First-principles data

crystal & space group & method & result \\
\hline
orthorhombic BaTa₃NbO₆ & Pmmm, no. 47 & r2SCAN & volume of the conventional unit cell 143.6 Å³; number of formula units Z 1; volume per atom 13.05 Å³ \\
rhombohedral Rh₄Sb₄SeS₃ & R3, no. 146 & SevenNet-l3i5 (machine-learned potential) & volume of the conventional unit cell (hexagonal axes) 693.7 Å³; number of atoms in the cell 36 \\
RbLi2H3 & Immm & PBEsol & volume of the conventional unit cell (Z = 2) 153.8 Å³ \\
orthorhombic HfNbTi₂O₈ & Cmm2, no. 35 & PBEsol & volume of the conventional unit cell (24 atoms) 269.2 Å³; volume per atom 11.22 Å³ \\
cubic LaScAl₂ & Fm3̄m, no. 225 & vdW-DF3-opt1 & volume of the conventional unit cell 364.1 Å³; number of formula units Z 4; volume per atom 22.76 Å³ \\
orthorhombic Sr₂GeO₄ & Pnma, no. 62 & r2SCAN & volume of the conventional unit cell (Z = 4) 417.2 Å³ \\
monoclinic Mg₂Ag₅ & C2/m, no. 12 & MACE-MPA-0 (machine-learned potential) & volume of the conventional unit cell 254.5 Å³; number of atoms in the cell 14 \\
cubic ZrV₃Ru₄ & Im3̄m, no. 229 & HSE06 & volume of the conventional unit cell 232.6 Å³; number of atoms in the cell 16 \\